Computed values

Within r2SCAN+U, CmV(PO4)2 (C2) is found to have a density-of-states mass of conduction electrons of 26 m_0, a conduction-band effective DOS at 300 K of 3.3e+21 cm^-3, an energy separation to the next conduction band of the same spin of 1.24 eV, an effective mass of holes of 35 m_0, a valence band DOS mass of 13 m_0 and an effective density of states in the valence band at 300 K of 1.2e+21 cm^-3.
Within r2SCAN+rVV10, Cu₂MoSe₄ (I-42m) is found to have a density-of-states mass of conduction electrons of 2.1 m_0, a conduction-band effective DOS at 300 K of 7.5e+19 cm^-3, an energy difference between the first and second conduction bands of 0.00 eV, an effective mass of holes of 0.95 m_0, a valence band DOS mass of 1.5 m_0 and an effective density of states in the valence band at 300 K of 4.7e+19 cm^-3.